First-principles data

Fe5BPb2 in I4/mcm, #140 | r²SCAN (remark: another spin order may be lower) | total magnetization: 13.33 μB per formula unit
Cd2As2O7 in C2/c, #15 | r²SCAN | net magnetic moment: 0.00 μB per formula unit
Tl4SnTe3 in I4/mcm, #140 | r2SCAN+rVV10 | total spin moment: 0.00 μB per formula unit
Zn2O(CN2) in P-4m2, #115 | r2SCAN+rVV10 | magnetic moment: 0.00 μB per formula unit
Mg3IrO5 in P-1 | r²SCAN | net magnetic moment per f.u.: 0.00 μ_B
Ba2Pa2Hf2SbN6 in I4/mmm | r2SCAN+rVV10 (remark: the magnetic order is undecided) | total magnetic moment: 1.00 μB per formula unit
RbYTe2 in P63/mmc, #194 | r2SCAN+rVV10 | total magnetization: 0.00 μB per formula unit
CaSb2 in C2/m, #12 | r2SCAN+rVV10 | total magnetic moment: 0.00 μB/formula unit
Y2Be3N4 in Fmmm | r²SCAN | total spin moment: 0.00 μB per formula unit
PrPd2Cu3 in Imm2, #44 | r²SCAN (remark: 4f moments left out) | total magnetic moment: 0.00 μB per formula unit
Si2CO2 in Pnma, #62 | r2SCAN+rVV10 | total magnetic moment per formula unit: 0.00 μB
TaAu2 in Cmcm | r2SCAN+rVV10 | total magnetic moment: 0.00 μB per formula unit
NbTiMoSe6 in P3m1 | HSE06 (remark: another spin order may be lower) | total magnetic moment: 0.99 μB/formula unit
NaTaCl6 in P42/mcm, #132 | r²SCAN | magnetic moment per formula unit: 0.00 μB
BeAl2S4 in I-42m | r²SCAN | total magnetic moment per formula unit: 0.00 μB
Bi2GeTe4 in R-3m | r2SCAN+rVV10 | magnetic moment: 0.00 μB/formula unit
Sc2MnPtC in P4/mmm, #123 | r²SCAN | magnetic moment per formula unit: 0.00 μB
In2GeTe in I-42d, #122 | HSE06+D3 | net magnetic moment per f.u.: 0.00 μ_B
B4C in Cm, #8 | r2SCAN+rVV10 | net magnetic moment per f.u.: 0.00 μ_B
Ga2Si4O11 in P-1, #2 | r2SCAN+rVV10 | total magnetic moment: 0.00 μB/formula unit
PbCO3 in P63mc, #186 | rev-vdW-DF2 | total spin moment: 0.00 μB/formula unit
Li3Ag7Sn2 in I4/mmm, #139 | r²SCAN | magnetic moment: 0.00 μB/formula unit
V2Cr2GaSe8 in Imm2, #44 | HSE06 | magnetic moment: 9.00 μB/formula unit
InMo3N5 in P3m1 | r²SCAN | total magnetic moment: 0.00 μB per formula unit